Calculations on hexagonal Hf5Si3 in P63/mcm with DFT-PBEsol yield a unit cell volume (Z = 2) of 288.5 Å³. Calculations on triclinic Hg2Co3O8 in P-1 with r2SCAN+U yield a unit-cell volume of 145.6 Å³ and a number of formula units Z of 1. With DFT-PBEsol, we obtain for layered LCO in R-3m a unit cell volume (hexagonal axes) of 96.50 Å³ and a number of formula units Z of 3. Calculations on rhombohedral LaZnGeI in R-3m with rev-vdW-DF2 yield a volume of the unit cell (hexagonal axes) of 695.4 Å³ and a number of formula units Z of 6. With DFT-PBEsol, we obtain for tetragonal TaVO5 in I4mm a cell volume V of 237.7 Å³ and a number of formula units Z of 2. Calculations on tetragonal Si4C3Ge in I-42m with PET-OMat-S (machine-learned potential) yield a unit cell volume of 204.1 Å³, a number of formula units Z of 2 and a volume per atom of 12.75 Å³. With BLYP, we obtain for body-centered cubic lithium metal (remark: doubtful: the k-mesh, or the interpolation on it, may be too coarse) a unit cell volume (2 atoms) of 39.28 Å³ and a volume per atom of 19.64 Å³. Calculations on tetragonal V2Pb in I4/mmm with DFT-PBEsol yield a unit cell volume (6 atoms) of 97.45 Å³.